At the Boltzmann equation in r2SCAN, with As's mass set to 31 level, monoclinic BeGeAsP in Cc, monoclinic (temperature: 300, mass of: As, mass: 31.0) shows a r2SCAN Boltzmann-transport lattice thermal conductivity κ$_{lat}$ at 300 K, averaged over x, y and z, with the mass of one element artificially changed of 51.12 W/m·K, a lattice thermal conductivity along the most conductive direction at 300 K (BTE, r2SCAN, atomic mass of one element changed) of 52.40 W/m·K, a r2SCAN BTE phonon thermal conductivity κ$_{ph}$ in the direction of poorest heat conduction at 300 K, with one element assigned a different mass of 49.58 W/m·K, a ratio of κ$_{ph}$ along the most conductive direction to that along the least conductive at 300 K with one element assigned a different mass (Boltzmann transport, r²SCAN meta-GGA) of 1.06, an isotopically pure average lattice thermal conductivity at 300 K (r2SCAN, BTE, one element's mass changed) of 61.45 W/m·K and an average frequency-normalised phonon broadening at 300 K from Boltzmann transport in r2SCAN with a modified mass for one element of 0.20 %.
According to Boltzmann equation in r2SCAN+rVV10, with Na's mass set to 4, monoclinic NaGeSbO$_{5}$ in C2/c, monoclinic (temperature: 300, mass of: Na, mass: 4.0) has a r2SCAN Boltzmann-transport lattice thermal conductivity κ$_{lat}$ at 300 K, averaged over x, y and z, with the mass of one element artificially changed of 5.74 W/m·K, a lattice thermal conductivity along the most conductive direction at 300 K (BTE, r2SCAN, atomic mass of one element changed) of 7.94 W/m·K, a r2SCAN BTE phonon thermal conductivity κ$_{ph}$ in the direction of poorest heat conduction at 300 K, with one element assigned a different mass of 4.23 W/m·K, a ratio of κ$_{ph}$ along the most conductive direction to that along the least conductive at 300 K with one element assigned a different mass (Boltzmann transport, r²SCAN meta-GGA) of 1.88, an isotopically pure average lattice thermal conductivity at 300 K (r2SCAN, BTE, one element's mass changed) of 5.76 W/m·K and an average frequency-normalised phonon broadening at 300 K from Boltzmann transport in r2SCAN with a modified mass for one element of 2.92 %.
At the Boltzmann equation in r2SCAN, with Ge's mass set to 28.1 level, wurtzite-stannite copper zinc germanium sulfide (temperature: 300, mass of: Ge, mass: 28.1) shows a r2SCAN Boltzmann-transport lattice thermal conductivity κ$_{lat}$ at 300 K, averaged over x, y and z, with the mass of one element artificially changed of 8.05 W/m·K, a lattice thermal conductivity along the most conductive direction at 300 K (BTE, r2SCAN, atomic mass of one element changed) of 8.88 W/m·K, a r2SCAN BTE phonon thermal conductivity κ$_{ph}$ in the direction of poorest heat conduction at 300 K, with one element assigned a different mass of 7.14 W/m·K, a ratio of κ$_{ph}$ along the most conductive direction to that along the least conductive at 300 K with one element assigned a different mass (Boltzmann transport, r²SCAN meta-GGA) of 1.24, an isotopically pure average lattice thermal conductivity at 300 K (r2SCAN, BTE, one element's mass changed) of 8.14 W/m·K and an average frequency-normalised phonon broadening at 300 K from Boltzmann transport in r2SCAN with a modified mass for one element of 2.60 %.
According to Boltzmann equation in r2SCAN, with Lu's mass set to 65.4, tetragonal ZnLuAsO in P4/nmm, tetragonal (temperature: 300, mass of: Lu, mass: 65.4) has a r2SCAN Boltzmann-transport lattice thermal conductivity κ$_{lat}$ at 300 K, averaged over x, y and z, with the mass of one element artificially changed of 4.70 W/m·K, a lattice thermal conductivity along the most conductive direction at 300 K (BTE, r2SCAN, atomic mass of one element changed) of 5.67 W/m·K, a r2SCAN BTE phonon thermal conductivity κ$_{ph}$ in the direction of poorest heat conduction at 300 K, with one element assigned a different mass of 2.76 W/m·K, a ratio of κ$_{ph}$ along the most conductive direction to that along the least conductive at 300 K with one element assigned a different mass (Boltzmann transport, r²SCAN meta-GGA) of 2.06, an isotopically pure average lattice thermal conductivity at 300 K (r2SCAN, BTE, one element's mass changed) of 4.72 W/m·K and an average frequency-normalised phonon broadening at 300 K from Boltzmann transport in r2SCAN with a modified mass for one element of 2.99 %.
At the Boltzmann equation in r2SCAN+rVV10, with Ge's mass set to 118.7 level, rhombohedral ZrGeO$_{3}$ in R$\bar{3}$, rhombohedral (temperature: 300, mass of: Ge, mass: 118.7) shows a r2SCAN Boltzmann-transport lattice thermal conductivity κ$_{lat}$ at 300 K, averaged over x, y and z, with the mass of one element artificially changed of 5.92 W/m·K, an isotopically pure average lattice thermal conductivity at 300 K (r2SCAN, BTE, one element's mass changed) of 5.99 W/m·K, an average frequency-normalised phonon broadening at 300 K from Boltzmann transport in r2SCAN with a modified mass for one element of 3.30 %, a relative coherence contribution to the lattice thermal conductivity at 300 K (BTE, r2SCAN, one element's mass changed) of 4.88 %, a four-phonon scattering fraction for heat-carrying modes at 300 K from the Boltzmann transport equation with r2SCAN and an altered atomic mass for one element of 5.7 % and a mean free path above which phonons carry half of the heat at 300 K (Boltzmann transport equation, r²SCAN, altered mass for one element) of 64.0 nm.
At the Boltzmann equation in r2SCAN+rVV10, with Po's mass set to 127.6 level, rhombohedral ScSbPo$_{3}$ in R3m, rhombohedral (temperature: 300, mass of: Po, mass: 127.6) shows a r2SCAN Boltzmann-transport lattice thermal conductivity κ$_{lat}$ at 300 K, averaged over x, y and z, with the mass of one element artificially changed of 2.29 W/m·K, a lattice thermal conductivity along the most conductive direction at 300 K (BTE, r2SCAN, atomic mass of one element changed) of 2.85 W/m·K, a r2SCAN BTE phonon thermal conductivity κ$_{ph}$ in the direction of poorest heat conduction at 300 K, with one element assigned a different mass of 1.15 W/m·K, a ratio of κ$_{ph}$ along the most conductive direction to that along the least conductive at 300 K with one element assigned a different mass (Boltzmann transport, r²SCAN meta-GGA) of 2.47, an isotopically pure average lattice thermal conductivity at 300 K (r2SCAN, BTE, one element's mass changed) of 2.29 W/m·K and an average frequency-normalised phonon broadening at 300 K from Boltzmann transport in r2SCAN with a modified mass for one element of 1.74 %.
According to Boltzmann equation in r2SCAN, with Ca's mass set to 24.3, orthorhombic calcium tetraboride in Pnma, orthorhombic (temperature: 300, mass of: Ca, mass: 24.3) (remark: without scattering by electrons) has a r2SCAN Boltzmann-transport lattice thermal conductivity κ$_{lat}$ at 300 K, averaged over x, y and z, with the mass of one element artificially changed of 31.70 W/m·K, a lattice thermal conductivity along the most conductive direction at 300 K (BTE, r2SCAN, atomic mass of one element changed) of 37.06 W/m·K, a r2SCAN BTE phonon thermal conductivity κ$_{ph}$ in the direction of poorest heat conduction at 300 K, with one element assigned a different mass of 26.58 W/m·K, a ratio of κ$_{ph}$ along the most conductive direction to that along the least conductive at 300 K with one element assigned a different mass (Boltzmann transport, r²SCAN meta-GGA) of 1.39, an isotopically pure average lattice thermal conductivity at 300 K (r2SCAN, BTE, one element's mass changed) of 34.22 W/m·K and a r2SCAN phonon thermal conductivity in the a direction at 300 K from Boltzmann transport theory with one element's mass artificially altered of 26.58 W/m·K.
According to Boltzmann equation in r2SCAN, with Ge's mass set to 118.7, orthorhombic SnGeO$_{4}$ in Cmmm, orthorhombic (temperature: 300, grain: 20, mass of: Ge, mass: 118.7) has a r2SCAN Boltzmann-transport lattice thermal conductivity κ$_{lat}$ at 300 K, averaged over x, y and z, with the mass of one element artificially changed of 31.28 W/m·K, a lattice thermal conductivity along the most conductive direction at 300 K (BTE, r2SCAN, atomic mass of one element changed) of 35.72 W/m·K, a r2SCAN BTE phonon thermal conductivity κ$_{ph}$ in the direction of poorest heat conduction at 300 K, with one element assigned a different mass of 26.85 W/m·K, a ratio of κ$_{ph}$ along the most conductive direction to that along the least conductive at 300 K with one element assigned a different mass (Boltzmann transport, r²SCAN meta-GGA) of 1.33, an isotopically pure average lattice thermal conductivity at 300 K (r2SCAN, BTE, one element's mass changed) of 32.67 W/m·K and an average frequency-normalised phonon broadening at 300 K from Boltzmann transport in r2SCAN with a modified mass for one element of 1.13 %.